La2AsTe (R-3m)
functional: PET-OMAD-S (machine-learned potential)
volume of the conventional unit cell (hexagonal axes, 12 atoms): 369.9 Å³

TiTaTe4 (P-3m1)
functional: r2SCAN+rVV10
unit cell volume (6 atoms): 164.0 Å³

LaNiB2 (Amm2)
functional: HSE06 hybrid DFT
cell volume (8 atoms): 122.6 Å³
volume per atom: 15.32 Å³

LiMgTi4V2N8 (C222)
functional: r2SCAN meta-GGA
unit cell volume: 292.8 Å³
number of formula units Z: 2

GaH2F (P4/mmm)
functional: PET-MAD-S 1.6 (machine-learned potential)
unit cell volume (4 atoms): 45.18 Å³
volume per atom: 11.29 Å³

B19 TiAu (Pmma)
functional: DFT (PBEsol)
cell volume V: 64.94 Å³
number of formula units Z: 2

NiAu4Ag (P4/mmm)
functional: DFT (PBEsol)
conventional cell volume (Z = 1): 94.77 Å³

AlB5N6 (Amm2)
functional: PBE+D3(BJ)
cell volume V (24 atoms): 235.9 Å³
volume per atom: 9.830 Å³

Sc2Cu (I4/mmm)
functional: DFT (PBE)
volume of the unit cell (6 atoms): 120.4 Å³
volume per atom: 20.06 Å³

Ge2S3F2 (Pnma)
functional: r2SCAN+rVV10
cell volume: 582.7 Å³
number of formula units Z: 4

Rb3AcU2O9 (P-3m1)
functional: r2SCAN meta-GGA
cell volume (15 atoms): 264.1 Å³

Ti5GaSn3 (P63/mcm)
functional: r2SCAN meta-GGA
unit cell volume: 324.9 Å³
number of formula units Z: 2

CuPdAgIn (F-43m)
functional: MACE-MPA-0 (machine-learned potential)
cell volume (Z = 4): 265.8 Å³

CoNi5 (Cmmm)
functional: PET-OMat-S (machine-learned potential)
unit cell volume: 129.3 Å³
number of formula units Z: 2

K4TeSe (P4/mmm)
functional: DFT (PBEsol)
unit cell volume: 242.8 Å³
number of formula units Z: 1

scandium vanadate (P2/c)
functional: r2SCAN+U
cell volume: 122.5 Å³
number of atoms in the cell: 12

monoclinic hafnium oxide
functional: r2SCAN meta-GGA
volume of the conventional unit cell: 138.4 Å³
number of formula units Z: 4

Ag3Rh3Ir6Al4 (Cm)
functional: MACE-MPA-0 (machine-learned potential)
cell volume V: 473.6 Å³
number of formula units Z: 2
volume per atom: 14.80 Å³

PrCoGe (I4_1md)
functional: DFT (PBE)
unit-cell volume (Z = 4): 247.0 Å³

CuAlO2 (I-4m2)
functional: r2SCAN meta-GGA
unit-cell volume (8 atoms): 99.76 Å³
volume per atom: 12.47 Å³

NaLiPNbS6 (R3)
functional: DFT (PBE)
conventional cell volume (hexagonal axes): 734.2 Å³
number of formula units Z: 3
volume per atom: 24.47 Å³

GaGe26Te27 (Fm-3m)
functional: HSEsol
cell volume V (216 atoms): 5577 Å³

Ti7NiC5 (Cmcm)
functional: r2SCAN meta-GGA
volume of the unit cell (Z = 4): 590.2 Å³
volume per atom: 11.35 Å³

Ba5As3 (P6_3/mcm)
functional: DFT (PBEsol)
cell volume: 582.9 Å³
number of formula units Z: 2